DFT results

Mg2NbN3 (C2/c)
functional: DFT (r2SCAN)
unit cell volume (48 atoms): 498.2 Å³
volume per atom: 10.38 Å³

ordered Mg0.75Cd0.25F2 (Pmmm, No. 47)
functional: DFT-LDA
cell volume (12 atoms): 142.7 Å³

MnSrAs (P4/nmm, No. 129)
functional: rVV10
remark: not the ground state
conventional cell volume: 143.9 Å³
number of atoms in the cell: 6
volume per atom: 23.98 Å³

Bi2Ni4S (C2/m, No. 12)
functional: r2SCAN+rVV10
unit cell volume: 468.2 Å³
number of formula units Z: 4

NaHClF (Pmn21, No. 31)
functional: r2SCAN+D3(BJ)-ATM
unit cell volume: 124.5 Å³
number of formula units Z: 2

Zn2Sc (Cmmm, No. 65)
functional: r2SCAN+D3(BJ)-ATM
cell volume: 101.0 Å³
number of formula units Z: 2
volume per atom: 16.84 Å³

GaRhTi2 (F-43m, No. 216)
functional: DFT (r2SCAN)
unit cell volume (Z = 4): 239.5 Å³
volume per atom: 14.97 Å³

InPd2Ce (Fm-3m, No. 225)
functional: optPBE-vdW
unit cell volume (16 atoms): 336.0 Å³

Ni3Ce7 (P63mc, No. 186)
functional: RPBE
volume of the unit cell (Z = 2): 499.6 Å³

Al4PAsBiSb (Pm, No. 6)
functional: DFT (r2SCAN)
cell volume V (Z = 2): 415.1 Å³
volume per atom: 25.94 Å³

Sn2HfS5Se (Cm, No. 8)
functional: rev-vdW-DF2
unit-cell volume (Z = 2): 421.5 Å³

Nb8Sr3RbO16 (P21/m, No. 11)
functional: DFT (r2SCAN)
cell volume V: 776.7 Å³
number of formula units Z: 2

Cu2Ir2Ca3Si4 (Immm, No. 71)
functional: DFT (r2SCAN)
conventional cell volume: 401.3 Å³
number of atoms in the cell: 22
volume per atom: 18.24 Å³

TaTi3CN (Imm2)
functional: PET-OMAD-S (machine-learned potential)
volume of the conventional unit cell: 155.2 Å³
number of formula units Z: 2

La2Y2BiSb (Imma)
functional: hybrid DFT (HSE06)
unit cell volume: 764.0 Å³
number of formula units Z: 4
volume per atom: 31.84 Å³

Al4Ga2AsPSb4 (P3m1, No. 156)
functional: PET-OMat-S+D3(BJ) (machine-learned potential)
volume of the unit cell: 316.0 Å³
number of atoms in the cell: 12